Simulation summary

Formula  Symmetry  Functional  Remark  Result
orthorhombic LaInO3 (lanthanum indium oxide)  Ibca  r²SCAN+rVV10  -  cell volume (Z = 16) 1248 Å³
rhombohedral MoMn2MgO6  R-3m  r²SCAN+U  -  cell volume (hexagonal axes, Z = 3) 329.4 Å³
orthorhombic Tl5CdY6  Cmmm  r2SCAN  -  cell volume 643.4 Å³; number of formula units Z 2
monoclinic LiSiBO4  Pc  r2SCAN  -  cell volume (28 atoms) 263.8 Å³
rhombohedral ZnPd2Ba2  R-3m  r²SCAN+rVV10  -  cell volume (hexagonal axes) 493.0 Å³; number of atoms in the cell 15
monoclinic HfCu2Te3  C2/m  PBEsol  -  cell volume 570.9 Å³; number of atoms in the cell 24
breithauptite (NiSb)  P63/mmc  LAK  -  cell volume 72.33 Å³; number of formula units Z 2; volume per atom 18.08 Å³
orthorhombic Ni2ZnHgF8  Cmmm  r²SCAN+U  -  cell volume (24 atoms) 301.0 Å³; volume per atom 12.54 Å³
tetragonal Fe3MnGd4Si4  I-42m  PET-OMat-S (machine-learned potential)  -  cell volume 441.1 Å³; number of atoms in the cell 24
monoclinic Te2AsPSe  C2/m  r²SCAN+D3(BJ)  -  cell volume 508.8 Å³; number of atoms in the cell 20; volume per atom 25.44 Å³
orthorhombic CuSm2RbS4  Cmcm  r2SCAN  -  cell volume (Z = 4) 785.6 Å³
trigonal CuLuTe2  P3m1  r²SCAN+D3  -  cell volume 107.1 Å³; number of atoms in the cell 4; volume per atom 26.78 Å³
chalcopyrite silver indium disulfide  I-42d  SCAN  -  cell volume (Z = 4) 390.2 Å³
tetragonal PtLaPO  P4/nmm  r²SCAN+rVV10  -  cell volume (Z = 2) 142.6 Å³
trigonal NiSrTeO6  P312  r²SCAN+U  -  cell volume 118.7 Å³; number of atoms in the cell 9; volume per atom 13.19 Å³
NaTaO2  P63/mmc  r2SCAN  -  cell volume (8 atoms) 86.64 Å³
LiCa6Mg4ScS12  C2  r²SCAN+rVV10  -  cell volume (48 atoms) 962.4 Å³
tetragonal Re2CsP2  I4/mmm  LDA  -  cell volume (10 atoms) 214.5 Å³
YbTe  Fm-3m  r²SCAN+rVV10  -  cell volume (8 atoms) 241.4 Å³
orthorhombic Li2NaSe3S6  Imm2  r²SCAN+D3(BJ)-ATM  -  cell volume (24 atoms) 516.0 Å³
cubic AlNiRhMn  F-43m  PBEsol  -  cell volume (16 atoms) 201.5 Å³
trigonal Cd5MgS2Te4  P3m1  HISS  -  cell volume 372.8 Å³; number of atoms in the cell 12; volume per atom 31.07 Å³
trigonal Nb2Ge  P-3m1  LDA  -  cell volume (Z = 1) 52.68 Å³
orthorhombic PtTiSi2  Pmmm  PET-MAD-S 1.6 (machine-learned potential)  doubtful  cell volume (4 atoms) 56.02 Å³
spinel ZnIn2O4  Fd-3m  PBE+D3  doubtful  cell volume 727.7 Å³; number of atoms in the cell 56
orthorhombic AuMg4Ca  Pmma  r2SCAN  -  cell volume 289.0 Å³; number of atoms in the cell 12; volume per atom 24.08 Å³
ScSeF  P63/mmc  PET-MAD-S 1.6 (machine-learned potential)  -  cell volume 95.68 Å³; number of atoms in the cell 6
tetragonal BaSi2 (barium silicide)  I41/amd  r²SCAN+rVV10  -  cell volume (Z = 4) 305.8 Å³; volume per atom 25.48 Å³
rhombohedral ZnSiS3  R3m  optB88-vdW  -  cell volume (hexagonal axes) 288.1 Å³; number of atoms in the cell 15; volume per atom 19.21 Å³
tetragonal ordered PbSe0.5Te0.5  P4/nmm  r2SCAN  -  cell volume (8 atoms) 258.1 Å³
cubic Mn3Cr  Pm-3m  MEAM (force field)  -  cell volume (Z = 1) 49.80 Å³
tetragonal Nb2CaSrO6  P4/mmm  PBEsol  -  cell volume 127.9 Å³; number of formula units Z 1